Simulation summary

Crystal; Symmetry; Case; Method; Maximum first-shell bond length around hydrogen [Å]; Change in cell volume [%]
triclinic C11H20N2O3; P1; at 4 GPa; r²SCAN+D3(BJ); 1.096; -15.22